Simulation summary

Calculations on hexagonal BaTiO3 (space group P63/mmc) with r2SCAN yield a density ρ of 5.86 g/cm³, an energy relative to competing phases of 8 meV per atom and an energy of cohesion of 6.44 eV per atom. Experimentally, it has a density of 5.806 g/cm³ (hexagonal).
With r2SCAN, we obtain for FeCo4Ni7 (space group P-1) a density ρ of 9.09 g/cm³, an energy relative to competing phases of 31 meV per atom, an energy of cohesion of 4.71 eV per atom and a DOS(EF) of 0.79 per eV per atom.
Calculations on As₂O₂Se (space group I4/mmm) with r2SCAN yield a density ρ of 6.081 g/cm³, an average nearest-neighbor distance ⟨dNN⟩ of 2.290 angstrom, an a of 3.573 angstrom, a lattice constant c of 11.16 angstrom and a mean bond length between the As site and its 4 nearest neighbours of 2.104 angstrom.
With r2SCAN, we obtain for BaMnO2 (space group Imma) a density ρ of 5.67 g/cm³, an energy relative to competing phases of 86 meV per atom and an energy of cohesion of 5.08 eV per atom.
Calculations on PtAgF₆ (space group C2/m) with r2SCAN yield a density ρ of 5.87 g/cm³.
Calculations on SnIn₂ZnP₄ (space group I-42m) with r2SCAN yield a density ρ of 4.62 g/cm³, an energy relative to competing phases of 8 meV per atom and an energy of cohesion of 3.20 eV per atom.
With r2SCAN, we obtain for CaTiSe2 (space group Pmmn) a density ρ of 4.53 g/cm³, an energy relative to competing phases of 75 meV per atom, an energy of cohesion of 4.68 eV per atom and a DOS(EF) of 0.10 per eV per atom.
Calculations on Ga₃AlIn₂N₆ (space group P1) with r2SCAN yield a density ρ of 6.109 g/cm³, an average nearest-neighbor distance ⟨dNN⟩ of 1.953 angstrom, an a of 5.644 angstrom, a cell length b of 5.672 angstrom, a lattice constant c of 5.691 angstrom and a mean bond length between the N site and its 4 nearest neighbours of 2.013 angstrom.
With r2SCAN, we obtain for SnGaFe (space group Fddd) a density ρ of 7.52 g/cm³, an energy relative to competing phases of 136 meV per atom, an energy of cohesion of 3.53 eV per atom and a DOS(EF) of 0.35 per eV per atom.
With r2SCAN+rVV10, we obtain for CsCeBO₆C (space group Cc) a density ρ of 4.29 g/cm³ and an energy of cohesion of 6.15 eV per atom.
Calculations on HfTi2Mn8Zn (space group Cm) with r2SCAN yield a density ρ of 7.31 g/cm³, an energy of cohesion of 3.65 eV per atom and a DOS(EF) of 0.65 per eV per atom.
Calculations on Zn₂S₃ (space group P2₁) with r2SCAN+rVV10 yield a density ρ of 3.53 g/cm³, an energy relative to competing phases of 34 meV per atom and an energy of cohesion of 3.26 eV per atom.